Simulation summary

According to r2SCAN+rVV10, CaLa$_{2}$SbN [P4/mmm, #123] has a DOS at E$_{F}$ of 0.62 per eV per atom.
According to r²SCAN, Y3FeCo6Ni2 [R-3m] has a formation energy of -0.13 eV/atom.
According to r2SCAN+U, La$_{2}$MnO$_{5}$ [P2$_{1}$/c, #14] has an elastic stiffness constant C$_{44}$ of 85.6 GPa, an elastic stiffness constant C$_{55}$ of 84.4 GPa, an elastic stiffness constant C$_{66}$ of 64.7 GPa, an elastic stiffness constant C$_{15}$ of -27.4 GPa, an elastic stiffness constant C$_{25}$ of -2.6 GPa and an elastic stiffness constant C$_{35}$ of -8.8 GPa.
At the r²SCAN level, PdNi$_{2}$AsTe [P2$_{1}$/m, #11] shows a lattice parameter a of 5.925 angstrom, a lattice parameter b of 3.763 angstrom, a lattice parameter c of 7.538 angstrom, a mass density of 8.432 g/cm³, an average nearest-neighbor distance of 2.386 angstrom and a ∠(a, c) of the conventional cell of 92.45 degrees.
At the PBEsol+D3(BJ) level, Ba$_{2}$PbS$_{3}$ [P$\bar{3}$m1, #164] shows a lowest Γ-point phonon frequency excluding acoustic modes (imaginary reported as negative) of 53.00 cm-1.
At the r2SCAN+rVV10 with HSE06 band edges level, Se on the Zn site in Mg$_{3}$ZnSe$_{4}$ [P$\bar{4}$3m, #215] (defect formation energy minimized over growth conditions) shows a formation energy (charge +2, Fermi level at VBM) of 0.43 eV, a formation energy (charge +1, Fermi level at VBM) of 0.82 eV, a formation energy (charge 0, Fermi level at VBM) of 1.69 eV, a formation energy (charge -1, Fermi level at VBM) of 3.90 eV, a formation energy (charge -2, Fermi level at VBM) of 6.20 eV and a formation energy (charge -3, Fermi level at VBM) of 9.85 eV.
According to HSE06, silicon monotelluride (SiTe) [Fm$\bar{3}$m, #225] has a bulk modulus K at the HSE06 level of 54.9 GPa, a modulus of rigidity from HSE06 of 48 GPa and an elastic modulus E at the HSE06 level of 112 GPa.
At the r2SCAN+rVV10 level, the tin(101)/1L-MoSi$_{2}$N$_{4}$ contact shows an unrelaxed work of separation W$_{sep}$ of 0.294 J m-2, a vertical separation d$_{z}$ at the interface of 3.42 angstrom, a WF of the contact of 4.26 eV and a shift of the vacuum level caused by the 2D overlayer of -0.316 eV.